First-principles data

Within PBE, La2Ni3Ga9 (Cmcm) is found to have a unit-cell volume of 968.8 Å³, a number of formula units Z of 4 and a volume per atom of 17.30 Å³.

C5H2Br2S3 (P21/c) was studied in r²SCAN+rVV10, where its cell volume V equals 829.4 Å³ and its number of formula units Z equals 4.

Ir2Pt7 (P-31m) was studied in AM05, where its unit cell volume equals 132.1 Å³ and its number of atoms in the cell equals 9.

Fe4CoAs4 (I4/m) was studied in r2SCAN, where its cell volume V equals 240.8 Å³, its number of atoms in the cell equals 18 and its volume per atom equals 13.38 Å³.

Within r²SCAN+rVV10, CsHg2Cl5 (P21/m) is found to have a unit cell volume of 463.8 Å³ and a number of formula units Z of 2.

RbBe2F5 (C2) was studied in MS0, where its cell volume equals 229.9 Å³ and its number of formula units Z equals 2.

ordered ScHf2.5Zr0.5N4 (I4/mmm) was studied in MACE-MPA-0 (machine-learned potential), where its unit-cell volume (32 atoms) equals 372.2 Å³.

Pd4Au5 (I4/mmm) was studied in SevenNet-0 (machine-learned potential), where its unit cell volume equals 304.7 Å³, its number of formula units Z equals 2 and its volume per atom equals 16.93 Å³.